Calculated properties

Gd-155 Mossbauer data on GdCrCl6 (space group No. 5) was studied in r²SCAN+rVV10, where its Gd isomer shift relative to the SmPd3 source equals 0.51 mm/s, its e²qQ for Gd equals 3.80 mm/s, its EFG tensor eigenvalue V_zz for Gd equals 8.64 ×10²¹ V/m² and its η_Q(Gd) equals 0.33.
Within r2SCAN meta-GGA, Gd-155 Mossbauer data on double perovskite Gd2MgIrO6 is found to have a Gd isomer shift relative to the SmPd3 source of 0.54 mm/s, an e²qQ for Gd of -5.64 mm/s, an EFG tensor eigenvalue V_zz for Gd of -12.8 ×10²¹ V/m² and a η_Q(Gd) of 0.29.